Pt9Zr2Ge (No. 123) by r²SCAN => energy above the convex hull 56 meV atom⁻¹, E_coh per atom 6.35 eV atom⁻¹, DOS at EF 0.22 per eV per atom, Sommerfeld parameter γ from the bare DOS at EF 6.4 mJ/(mol K²), density ρ 17.46 g cm⁻³, E_form (SOC) -0.780 eV atom⁻¹
Ca2TiNbN4 (P2/m) by r²SCAN => energy above the convex hull 38 meV atom⁻¹, E_coh per atom 5.81 eV atom⁻¹, DOS at EF 0.24 per eV per atom, Sommerfeld parameter γ from the bare DOS at EF 4.56 mJ/(mol K²), density ρ 4.87 g cm⁻³
InIrLa4 (No. 15) by r²SCAN => energy above the convex hull 64 meV atom⁻¹, E_coh per atom 4.75 eV atom⁻¹, DOS at EF 0.74 per eV per atom, Sommerfeld parameter γ from the bare DOS at EF 10.50 mJ/(mol K²), density ρ 7.56 g cm⁻³, E_form (SOC) -0.542 eV atom⁻¹
CoFe7 (No. 139) by r²SCAN => energy above the convex hull 5 meV atom⁻¹, E_coh per atom 4.74 eV atom⁻¹, DOS at EF 0.59 per eV per atom, Sommerfeld parameter γ from the bare DOS at EF 11.20 mJ/(mol K²), density ρ 8.06 g cm⁻³
Sc2Y2O (No. 123) by r²SCAN => energy above the convex hull 82 meV atom⁻¹, E_coh per atom 5.04 eV atom⁻¹, DOS at EF 1.04 per eV per atom, Sommerfeld parameter γ from the bare DOS at EF 12.25 mJ/(mol K²), density ρ 4.31 g cm⁻³
Ga9Mn13 (No. 12) by r²SCAN => energy above the convex hull 35 meV atom⁻¹, E_coh per atom 3.25 eV atom⁻¹, DOS at EF 0.65 per eV per atom, Sommerfeld parameter γ from the bare DOS at EF 33.4 mJ/(mol K²), density ρ 6.86 g cm⁻³
Mo2Nb2Ti5 (No. 12) by r²SCAN => energy above the convex hull 25 meV atom⁻¹, E_coh per atom 5.32 eV atom⁻¹, DOS at EF 1.25 per eV per atom, Sommerfeld parameter γ from the bare DOS at EF 26.46 mJ/(mol K²), density ρ 6.77 g cm⁻³
Sn2Ag2Sr (No. 139) by r²SCAN => energy above the convex hull 0.0 meV atom⁻¹, E_coh per atom 3.19 eV atom⁻¹, DOS at EF 0.32 per eV per atom, Sommerfeld parameter γ from the bare DOS at EF 3.70 mJ/(mol K²), density ρ 7.00 g cm⁻³, E_form (SOC) -0.381 eV atom⁻¹
Al4IrLa (No. 63) by r²SCAN => energy above the convex hull 69 meV atom⁻¹, E_coh per atom 4.97 eV atom⁻¹, DOS at EF 0.33 per eV per atom, Sommerfeld parameter γ from the bare DOS at EF 4.68 mJ/(mol K²), density ρ 6.23 g cm⁻³, E_form (SOC) -0.724 eV atom⁻¹
ZrScB4 (No. 191) by r²SCAN => energy above the convex hull 8 meV atom⁻¹, E_coh per atom 6.73 eV atom⁻¹, DOS at EF 0.24 per eV per atom, Sommerfeld parameter γ from the bare DOS at EF 3.30 mJ/(mol K²), density ρ 4.88 g cm⁻³
CoCa2Si (No. 42) by r2SCAN+rVV10 => energy above the convex hull 161 meV atom⁻¹, E_coh per atom 3.81 eV atom⁻¹, DOS at EF 0.76 per eV per atom, Sommerfeld parameter γ from the bare DOS at EF 7.12 mJ/(mol K²), density ρ 2.69 g cm⁻³
Ga3PtRh (No. 71) by r²SCAN => energy above the convex hull 88 meV atom⁻¹, E_coh per atom 4.51 eV atom⁻¹, DOS at EF 0.30 per eV per atom, Sommerfeld parameter γ from the bare DOS at EF 3.55 mJ/(mol K²), density ρ 10.75 g cm⁻³, E_form (SOC) -0.570 eV atom⁻¹